Calculated properties

According to PBEsol, TaFe₄Cd (F-43m) has a calculated energy band gap of 0.0 eV.
At the r2SCAN+rVV10 level, the W(110)/KBr(110) interface (remark: this method failed a lab check: a work of adhesion's change between two substrates) shows a work of separation (WoS) of 0.54 J/m², an effective work of adhesion min(W_sep, 2γ_metal) of 0.54 J/m² and a Young's contact angle of 150 degrees.
At the r²SCAN level, Ta₄Rh₅Sb₅ (I-4) shows a formation energy from the elements of -0.6 eV atom⁻¹.
According to r²SCAN, CrPd₆Ga (P4/mmm) has an avg. Bader charge (Cr) of 1.04 e, an avg. Bader charge (Pd) of -0.29 e and an avg. Bader charge (Ga) of 0.68 e.